MoGeSi (Cmmm, no. 65) by hybrid DFT (HSE06) -> lowest ω_opt(Γ) (< 0 if imaginary) 172.0 1/cm
GaB3N3As (P3m1) by PET-OMAD-S (machine-learned potential) -> lowest ω_opt(Γ) (< 0 if imaginary) 116.4 1/cm
Mg₂SrBa₂As₄ (C2/m, no. 12) by DFT (r2SCAN) -> lowest ω_opt(Γ) (< 0 if imaginary) 74.20 1/cm
SnIn₂MgN₄ (I-42m, no. 121), same cell size and shape as MgGa₂SnN₄ by DFT (r2SCAN) -> lowest ω_opt(Γ) (< 0 if imaginary) 125.9 1/cm
TaSc₂LiO₆ (R3, no. 146), (0001) in-plane biaxial strain of +0.75% by MACE-MPA-0 (machine-learned potential) -> lowest ω_opt(Γ) (< 0 if imaginary) 129.5 1/cm
Ba2SrAl2O6 (C2/m) by DFT (r2SCAN) -> lowest ω_opt(Γ) (< 0 if imaginary) 37.56 1/cm
GaTa₂C MAX phase, +2.4% axial strain in the [1-100] direction by DFT (r2SCAN) -> lowest ω_opt(Γ) (< 0 if imaginary) 63.76 1/cm
GaAgSc (P-6m2, no. 187), +0.75% axial strain in the [1-100] direction by DFT (PBEsol) -> lowest ω_opt(Γ) (< 0 if imaginary) 93.44 1/cm